Simulation summary

* cubic Nb3CrC4 (niobium chromium carbide) (space group Pm-3m): AM05 (remark: another spin order may be lower) net moment 2.06 μB/formula unit